Calculated properties

Compound, Space group, Method, Cell volume (4 atoms) [Å³]
TiHfCP, P3m1, PET-MAD-S 1.6 (machine-learned potential), 55.52